Ag9Zn2Al [P4/mmm]; r2SCAN; occupation n_4d per Ag atom: 9.8; barycentre of the filled part of the Ag 4d band referenced to the Fermi energy: -5.11 eV; occupation n_3d per Zn atom: 10; barycentre of the filled part of the Zn 3d band referenced to the Fermi energy: -7.68 eV; occupation n_3p per Al atom: 2.7; barycentre of the filled part of the Al 3p band referenced to the Fermi energy: -3.47 eV